DFT results

Crystal & Space group & Method & CV at 50 K [J/(mol K)] & CV at 100 K [J/(mol K)] & CV at 200 K [J/(mol K)] & CV at 298 K [J/(mol K)] & CV at 600 K [J/(mol K)] & CV at 1000 K [J/(mol K)] \\
\hline
trigonal AgPd2S3 & P-3m1 & DFT (r2SCAN) & 40.8 & 81.6 & 123.0 & 136.2 & 146.4 & 148.2 \\